## SrTiO₃ (P4mm, No. 99)
MACE-MPA-0 (machine-learned potential) results
cell volume (Z = 1): 61.73 Å³

## VZr2SSe5 (Cm)
rev-vdW-DF2 results
cell volume: 410.7 Å³
number of atoms in the cell: 18

## Na₄Ag₂Br₃Cl₃ (Amm2, No. 38)
PBEsol results
cell volume (24 atoms): 551.7 Å³

## K₃CdB₅O₁₀ (P2₁/c, No. 14)
revTPSS results
remark: it relaxed far from the starting structure
cell volume (Z = 4): 1120 Å³
volume per atom: 14.74 Å³

## Ag₂MgGeSeTe₃ (Cm, No. 8)
r2SCAN results
cell volume (16 atoms): 485.9 Å³
volume per atom: 30.37 Å³

## TlMnO₃ (R3c, No. 161)
PET-OMat-S (machine-learned potential) results
cell volume (hexagonal axes, Z = 6): 368.3 Å³

## CeSi₂ (I4₁/amd, No. 141)
r2SCAN results
cell volume (12 atoms): 236.5 Å³

## ScS (P63/mmc)
HSE06 results
cell volume: 71.29 Å³
number of atoms in the cell: 4
volume per atom: 17.82 Å³

## CsPdP₄O₁₂ (P2₁, No. 4)
r2SCAN results
cell volume (36 atoms): 525.2 Å³

## Zr₃VC₄ (Pm3̄m, No. 221)
PET-OMat-S (machine-learned potential) results
cell volume: 96.99 Å³
number of formula units Z: 1
volume per atom: 12.12 Å³

## In₅P₄As (R3m, No. 160)
LDA results
cell volume (hexagonal axes): 766.4 Å³
number of formula units Z: 3

## L21 Co₂VGa
PET-OMat (a learned potential that was trained on PBE), at its own relaxed structure and not DFT's results
cell volume (16 atoms): 191.4 Å³